Calculated properties

At the PET-MAD-S 1.6 (machine-learned potential) level, trigonal In2GeSTe2 in P3m1 shows an incompressibility of 30 GPa.
At the HSE06 hybrid DFT level, rhombohedral Fr4ZnP2 in R-3m shows a unit-cell edge length a of 6.301 Å, a lattice parameter c of 27.90 Å, a volumetric mass density of 5.294 g cm⁻³ and a mean nearest-neighbour (NN) spacing of 3.058 Å.
At the r2SCAN+D3(BJ) level, IBr in P21/c (remark: doubtful: it relaxed to a cell whose proportions differ from the given one's by over 8%; without LO-TO splitting) shows a highest-frequency Γ mode without LO–TO splitting of 224 cm⁻¹.
At the r2SCAN meta-GGA level, monoclinic Al4SiO8 in C2/m shows a bulk-to-shear modulus ratio of 1.71, a longitudinal sound velocity v_L of 10.1 km s⁻¹, a transverse acoustic velocity of 5.80 km s⁻¹, an average sound velocity of 6.45 km s⁻¹, a characteristic Debye temperature Θ of 906 K and a minimal lattice thermal conductivity (k_min) of 2.7 W/(m K).
At the r2SCAN+D4 level, tetragonal ZnAlBSe4 in I-4 shows a one-third of the trace of the high-frequency dielectric tensor of 6.101, a directionally averaged long-wavelength refractive index of 2.470 and a linear birefringence (e-ray index minus o-ray index) of 0.018.
At the r2SCAN meta-GGA level, tetragonal Zr10CrSb4As in I422 (remark: metallic, and in good metals electrons carry most of the heat) shows a bulk-to-shear modulus ratio of 1.95, a longitudinal sound velocity v_L of 5.15 km s⁻¹, a transverse acoustic velocity of 2.84 km s⁻¹, an average sound velocity of 3.17 km s⁻¹, a characteristic Debye temperature Θ of 340 K and a minimal lattice thermal conductivity (k_min) of 0.78 W/(m K).
At the r2SCAN meta-GGA level, tetragonal Mg2YIr2 in I4/mmm (remark: without LO-TO splitting) shows a highest-frequency Γ mode without LO–TO splitting of 352 cm⁻¹.
At the r2SCAN meta-GGA level, Nb3CrFe8 in R3m shows an intraband plasma frequency of 2.56 eV, a r.m.s. Fermi speed of 2.34 ×10⁵ m/s, a ρ·λ of 19.4 ×10⁻¹⁶ Ω m², a plasma frequency along the direction where it is lowest of 2.30 eV, an ω_p,max of 2.68 eV and a ρλ product along the best axis of 17.3 ×10⁻¹⁶ Ω m².
At the r2SCAN+U level, tetragonal K2CuCoF6 in P4/mmm shows an intraband plasma frequency of 1.49 eV, a r.m.s. Fermi speed of 3.32 ×10⁵ m/s, a ρ·λ of 75.6 ×10⁻¹⁶ Ω m², a plasma frequency along the direction where it is lowest of 0.20 eV, an ω_p,max of 1.82 eV and a ρλ product along the best axis of 50.8 ×10⁻¹⁶ Ω m².
At the r2SCAN meta-GGA level, monoclinic Sr3AlSi3 in C2/m shows a stiffness matrix element C46 of 1.5 GPa.
At the r2SCAN+rVV10 level, Rh(001) on TiSi-ended Ti5Si3(10−11) (Mn5Si3 structure) shows an interfacial separation of 0.97 Å.
At the DFT-LDA level, trigonal Au2GeSTe2 in P3m1 shows a mean atomic volume of 21.1 Å^3/atom.